Task: estimate the r²SCAN result for dysprosium platinum silicide (DyPt₃Si₂) (C2/m, #12).
Answer: cell volume V 600.1 Å³, number of formula units Z 6 and volume per atom 16.67 Å³

Task: estimate the PBE result for indium aluminum arsenide (In₂AlAs₃) (P3̄m1, #164).
Answer: unit cell volume 132.5 Å³ and number of atoms in the cell 6

Task: estimate the rVV10 result for SSeTe₂W₂ (P1, #1).
Answer: volume of the unit cell (12 atoms) 286.5 Å³

Q: What does r²SCAN give for the Zr-Co-Ga compound ZrCoGa (P6̄2m, #189)?
A: The conventional cell volume is 139.3 Å³ and the number of atoms in the cell is 9.

Q: What does r²SCAN give for CsCl-type HgLu?
A: The volume of the conventional unit cell (Z = 1) is 47.66 Å³.

Task: estimate the N12 result for MgSSe₅Zn₅ (Cm, #8).
Answer: unit cell volume (24 atoms) 520.6 Å³

Task: estimate the LDA result for the Sc-Ir-Ga compound ScIr₂Ga (Fm3̄m, #225).
Answer: volume of the unit cell 232.2 Å³ and number of atoms in the cell 16

Q: What does r²SCAN+rVV10 give for As₃Ga₄P (P4̄3m, #215)?
A: The unit cell volume is 175.0 Å³, the number of formula units Z is 1 and the volume per atom is 21.87 Å³.

Task: estimate the r²SCAN+rVV10 result for Nb2PdS6 (C2/m).
Answer: cell volume V (18 atoms) 350.3 Å³

Q: What does MS1 give for titanium carbide (Ti₃C) (Immm, #71)?
A: The unit cell volume is 117.2 Å³ and the number of atoms in the cell is 8.

Task: estimate the r²SCAN+U result for strontium tungsten fluoride (SrWF₆) (P1̄, #2).
Answer: conventional cell volume (Z = 1) 124.4 Å³

Task: estimate the HSE06 result for BaGeN₄W (I4̄, #82).
Answer: unit-cell volume (Z = 2) 256.8 Å³

Task: estimate the PBEsol result for LaY5Ni4Au4 (P1).
Answer: unit cell volume 291.3 Å³ and number of atoms in the cell 14

Q: What does r²SCAN+SOC give for hcp Ag (P63/mmc)?
A: The volume of the conventional unit cell (2 atoms) is 34.64 Å³.

Q: What does SevenNet-l3i5 (machine-learned potential) give for the Mn-Cu compound Mn₃Cu₁₁ (C2/m, #12)?
A: The volume of the unit cell is 343.9 Å³ and the number of formula units Z is 2.

Task: estimate the PET-OMat-S (machine-learned potential) result for magnesium manganese mercury telluride (MgMn₂Hg₂Te₅) (Imm2, #44).
Answer: volume of the unit cell 684.1 Å³ and number of formula units Z 2

Task: estimate the SevenNet-l3i5 (machine-learned potential) result for wurtzite GaAs (P63mc).
Answer: unit cell volume 95.17 Å³, number of formula units Z 2 and volume per atom 23.79 Å³

Q: What does r²SCAN give for palladium telluride (Pd₃Te₂) (R32, #155)?
A: The unit cell volume (hexagonal axes) is 323.0 Å³, the number of atoms in the cell is 15 and the volume per atom is 21.53 Å³.

Q: What does SevenNet-l3i5+D3(BJ) (machine-learned potential) give for cadmium zinc selenide (CdZnSe₂) (P3m1, #156)?
A: The unit cell volume is 102.8 Å³ and the number of atoms in the cell is 4.

Q: What does rVV10 give for 1T-silicon ditelluride?
A: The cell volume (3 atoms) is 86.18 Å³.

Task: estimate the r²SCAN result for Al₂Mg₂N₃Na₂Zr₆ (P3̄m1, #164).
Answer: cell volume 287.7 Å³ and number of formula units Z 1

Q: What does PBEsol give for tungsten antimonide (WSb₄) (C2/c, #15)?
A: The unit-cell volume (20 atoms) is 524.4 Å³.

Task: estimate the r²SCAN+U+rVV10 result for manganese tungsten iodide (MnWI₅) (C222₁, #20).
Answer: unit cell volume (28 atoms) 1048 Å³

Task: estimate the rVV10 result for Nb₃S₇SeSn (P3m1, #156).
Answer: volume of the unit cell (12 atoms) 254.4 Å³ and volume per atom 21.20 Å³

Q: What does r²SCAN+D3(BJ) give for Al5N4Sb (R3m)?
A: The unit cell volume (hexagonal axes, 30 atoms) is 398.0 Å³.

Q: What does PET-OMat-S+D3(BJ) (machine-learned potential) give for Al₂AsGa₂P₃ (Cmm2, #35)?
A: The volume of the unit cell is 333.3 Å³, the number of formula units Z is 2 and the volume per atom is 20.83 Å³.

Task: estimate the r²SCAN result for the Hf-Au compound HfAu (P4/nmm, #129).
Answer: cell volume 77.13 Å³ and number of atoms in the cell 4

Task: estimate the PET-OMat-S (machine-learned potential) result for the Mg-Sc-Cu compound MgScCu (I4mm, #107).
Answer: unit cell volume (Z = 2) 113.7 Å³

Task: estimate the r²SCAN result for C11b HfPd₂.
Answer: conventional cell volume (Z = 2) 101.0 Å³

Q: What does PBEsol give for Ba2Bi5As (Cm)?
A: The volume of the unit cell (16 atoms) is 555.0 Å³.

Task: estimate the r²SCAN result for barium europium silicide (Ba₂Eu₃Si₇) (P6̄2m, #189).
Answer: volume of the conventional unit cell 304.6 Å³ and number of atoms in the cell 12

Q: What does r²SCAN give for Rb2BaW2O8 (C2/c)?
A: The unit cell volume (Z = 4) is 961.0 Å³.